When Ba2LaInO5 (Cmc21) is calculated with DFT (r2SCAN), the Ps is 41.1 μC cm⁻², the upper bound on the polarization switching barrier is 70.8 meV atom⁻¹, the polar double-well depth (upper bound) is 70.8 meV atom⁻¹, the intrinsic coercive field Ec (upper bound) is 27.2 MV/cm and the excess energy of the non-polar reference phase over the polar crystal is 70.8 meV atom⁻¹.
When alpha-bismuth pyrostannate (Cc) is calculated with DFT (r2SCAN), the Ps is 4.4 μC cm⁻², the upper bound on the polarization switching barrier is 8.8 meV atom⁻¹, the polar double-well depth (upper bound) is 8.8 meV atom⁻¹, the intrinsic coercive field Ec (upper bound) is 35.5 MV/cm and the excess energy of the non-polar reference phase over the polar crystal is 8.8 meV atom⁻¹.
When orthorhombic MgZnSe₂ (Pmn2₁) is calculated with r2SCAN+rVV10, the Ps is 54.2 μC cm⁻², the upper bound on the polarization switching barrier is 119 meV atom⁻¹, the polar double-well depth (upper bound) is 119 meV atom⁻¹, the intrinsic coercive field Ec (upper bound) is 29.3 MV/cm and the excess energy of the non-polar reference phase over the polar crystal is 119 meV atom⁻¹.
We ran DFT (r2SCAN) on orthorhombic Mg₂NbN₃ (Cmc2₁) and found that its Ps is 97.5 μC cm⁻², its upper bound on the polarization switching barrier is 33.2 meV atom⁻¹, its polar double-well depth (upper bound) is -28.2 meV atom⁻¹, its intrinsic coercive field Ec (upper bound) is 8.4 MV/cm and its excess energy of the non-polar reference phase over the polar crystal is -28.2 meV atom⁻¹.